Computed values

We ran r2SCAN on Mg6Ir2O9 (P-31m, No. 162) and found that its cell volume V is 169.8 Å³ and its number of atoms in the cell is 17.
We ran Stillinger-Weber (force field) on CdZn3S3Se (Cm, No. 8) and found that its unit cell volume is 349.3 Å³, its number of formula units Z is 2 and its volume per atom is 21.83 Å³.
We ran BEEF-vdW on KAsS2 (P-3m1) and found that its unit cell volume is 96.39 Å³, its number of formula units Z is 1 and its volume per atom is 24.10 Å³.
We ran PBEsol on Pt4S7Te (R3m) and found that its cell volume V (hexagonal axes) is 771.5 Å³ and its number of atoms in the cell is 36.
When Cs2Se3 (Cmc21) is calculated with r2SCAN, the unit-cell volume is 783.2 Å³ and the number of formula units Z is 4.
We ran MACE-MPA-0 (machine-learned potential) on Hf2MoCo6Al3 (P4/mmm, No. 123) (remark: doubtful: it relaxed to a cell whose proportions differ from the given one's by over 8%) and found that its volume of the conventional unit cell is 159.2 Å³, its number of formula units Z is 1 and its volume per atom is 13.27 Å³.
When CdHgSTe (P4/mmm, No. 123) is calculated with PBEsol, the volume of the unit cell is 95.51 Å³ and the number of atoms in the cell is 4.
We ran PET-OMAD-S (machine-learned potential) on AuAg2Sn3 (Fmm2, No. 42) and found that its cell volume V is 508.1 Å³, its number of formula units Z is 4 and its volume per atom is 21.17 Å³.
We ran r2SCAN on Ba3Sr2F10 (R-3m, No. 166) and found that its cell volume (hexagonal axes) is 826.2 Å³, its number of formula units Z is 3 and its volume per atom is 18.36 Å³.
When Pb3Si3C2 (P3m1, No. 156) is calculated with PET-OMAD-S (machine-learned potential), the cell volume is 184.1 Å³ and the number of atoms in the cell is 8.
When SnSi4C5 (I-4) is calculated with PBEsol, the volume of the conventional unit cell is 226.1 Å³, the number of formula units Z is 2 and the volume per atom is 11.30 Å³.
We ran PET-OMat-S (machine-learned potential) on Rb2MnTe2 (Ibam, No. 72) and found that its conventional cell volume is 819.9 Å³ and its number of formula units Z is 4.
When B6N5P (R32) is calculated with rev-vdW-DF2, the cell volume V (hexagonal axes) is 367.9 Å³ and the number of atoms in the cell is 36.
When YZnNiGe2 (I-4m2, No. 119) is calculated with r2SCAN, the volume of the unit cell (Z = 2) is 167.6 Å³ and the volume per atom is 16.76 Å³.
We ran RPBE on HfWTe8 (P422, No. 89) and found that its unit cell volume is 327.5 Å³ and its number of formula units Z is 1.
When WNb6 (I4/mmm, No. 139) is calculated with PBEsol, the cell volume (14 atoms) is 240.1 Å³.
When NaBO2 (C2/c, No. 15) is calculated with HSE06+D3, the cell volume V (Z = 4) is 168.9 Å³.
When Ta2CuB2 (C2/m, No. 12) is calculated with r2SCAN, the unit-cell volume (160 atoms) is 1806 Å³.
We ran r2SCAN on TaNbSi2N6 (C2/c, No. 15) and found that its volume of the unit cell is 463.6 Å³, its number of atoms in the cell is 40 and its volume per atom is 11.59 Å³.
We ran LDA on Y2GaC (R-3m) and found that its volume of the unit cell (hexagonal axes, Z = 3) is 236.0 Å³ and its volume per atom is 19.67 Å³.
We ran PBEsol on SrPbTi2O6 (P4/mmm, No. 123) and found that its volume of the conventional unit cell (10 atoms) is 119.7 Å³.
When PdAl2S4 (Fddd, No. 70) is calculated with r2SCAN, the volume of the conventional unit cell is 1413 Å³ and the number of formula units Z is 8.
We ran GFN1-xTB (tight binding) on Ni2Co3RuSi4 (Pmm2, No. 25) and found that its conventional cell volume (10 atoms) is 128.8 Å³.
We ran r2SCAN on CaGa2Al2 (P4/nmm, No. 129) and found that its unit cell volume is 200.3 Å³, its number of atoms in the cell is 10 and its volume per atom is 20.03 Å³.